Formula & Space group & Functional & Result \\
\hline
FeSi & #221 & GGA-PBE & volume of the conventional unit cell (2 atoms) 21.29 Å³; volume per atom 10.64 Å³ \\
KScMo$_{2}$O$_{8}$ & #164 & r²SCAN & volume of the conventional unit cell (12 atoms) 208.3 Å³; volume per atom 17.36 Å³ \\
Ge$_{3}$As$_{2}$Se$_{6}$ & #166 & r²SCAN+D4 & volume of the conventional unit cell (hexagonal axes, 33 atoms) 741.8 Å³ \\
Zn$_{3}$W$_{2}$O$_{9}$ & #11 & HSE & volume of the conventional unit cell 425.3 Å³; number of formula units Z 2; volume per atom 15.19 Å³ \\